Compound & Symmetry & Method & Result \\
\hline
Re$_{3}$C & P$\bar{6}$m2 & DFT-HSE06 & calculated energy band gap 0.00 eV \\
La$_{2}$Ir$_{3}$Ge & R$\bar{3}$m & DFT-r2SCAN & compression modulus 157 GPa \\